When LuCuSi (P63/mmc) is calculated with DFT-r2SCAN, the unit cell volume (6 atoms) is 104.6 Å³ and the volume per atom is 17.44 Å³.

We ran DFT-r2SCAN on hexagonal Sc₆MnBi₂ (P-62m) and found that its conventional cell volume is 214.0 Å³, its number of atoms in the cell is 9 and its volume per atom is 23.78 Å³.

When BaPd2Si (Pnma) is calculated with DFT-PBEsol, the cell volume (Z = 4) is 355.0 Å³ and the volume per atom is 22.19 Å³.

We ran DFT-PBEsol on trigonal CoCuNi (P3m1) and found that its unit cell volume is 32.04 Å³ and its number of atoms in the cell is 3.